Computed values

* BiTi2SbO6 in Cm: DFT-PBE mean bond length between the Ti site and its 6 nearest neighbours 2.156 Å